[rev-vdW-DF2] ZnSnO2 [P4/nmm]: volume of the conventional unit cell (8 atoms) = 136.7 Å³
[N12] Co1 O6 Sb2 [P-31m]: unit cell volume = 101.8 Å³, number of atoms in the cell = 9
[MS2] alpha-Dy2S3: unit cell volume = 422.4 Å³, number of atoms in the cell = 20
[r²SCAN] YbGa [Pm-3m]: volume of the conventional unit cell (Z = 1) = 45.16 Å³
[MACE-MPA-0+D3(BJ) (machine-learned potential)] spinel Y2CdSe4 [Fd-3m]: cell volume (56 atoms) = 1606 Å³
[GGA-PBEsol] Al3 Ca1 [Fm-3m]: unit cell volume (Z = 4) = 317.8 Å³
[r²SCAN] Al1 Co1 Ga1 [R3m]: cell volume (hexagonal axes) = 260.5 Å³, number of formula units Z = 6
[MACE-MPA-0 (machine-learned potential)] O8 Si2 Ti1 Zr1 [I-4]: unit cell volume = 232.4 Å³, number of atoms in the cell = 24, volume per atom = 9.685 Å³
[HSE] K1 Na1 Te1 [P4/nmm]: unit cell volume = 210.8 Å³, number of atoms in the cell = 6, volume per atom = 35.13 Å³
[r²SCAN+rVV10] C6H15BrN3NaO3 [P31c]: cell volume V = 482.0 Å³, number of atoms in the cell = 58
[r²SCANh] O48 Sn15 Te1 Zn16 [R3]: volume of the unit cell (hexagonal axes) = 2710 Å³, number of atoms in the cell = 240
[r²SCAN] Cu4 Ti1 Zr1 [P4/mmm]: unit cell volume = 85.32 Å³, number of formula units Z = 1, volume per atom = 14.22 Å³
[SCAN] MnAl2O4 spinel: volume of the conventional unit cell (56 atoms) = 547.1 Å³, volume per atom = 9.770 Å³
[LDA] B1 VC: volume of the conventional unit cell = 68.40 Å³, number of atoms in the cell = 8, volume per atom = 8.550 Å³
[r²SCAN] Cs2 Rb2 S1 Se4 Te1 [Cm]: volume of the unit cell = 751.7 Å³, number of formula units Z = 2
[CHGNet 0.3.0 (machine-learned potential)] Ge1 Pb1 [F-43m]: cell volume (8 atoms) = 273.0 Å³, volume per atom = 34.12 Å³
[HSE06+D3] alpha-quartz-type GaAsO4 [P3121]: volume of the conventional unit cell = 243.7 Å³, number of atoms in the cell = 18
[r²SCAN] beta1-Ni3Si: cell volume (4 atoms) = 41.60 Å³
[GGA-PBEsol] Cd3 Hg1 S3 Te1 [P3m1]: volume of the unit cell = 217.3 Å³, number of formula units Z = 1, volume per atom = 27.16 Å³
[GGA-PBEsol] Mg1 O6 Zn5 [R3]: unit cell volume (hexagonal axes, 36 atoms) = 426.8 Å³
[r²SCAN] Ba1 Ga5 [P6/mmm]: unit-cell volume = 134.5 Å³, number of atoms in the cell = 6
[GFN1-xTB (tight binding)] zincblende SiGe [F-43m]: cell volume = 185.1 Å³, number of formula units Z = 4
[GGA-PBEsol] KErO2 [R-3m] (remark: doubtful: the cells may be in different spin or electronic states, so their differences needn't come from the stated change): unit cell volume (hexagonal axes, Z = 3) = 186.4 Å³
[r²SCAN] Cu2 Sn2 Zr1 [I4/mmm]: volume of the conventional unit cell (10 atoms) = 189.0 Å³, volume per atom = 18.90 Å³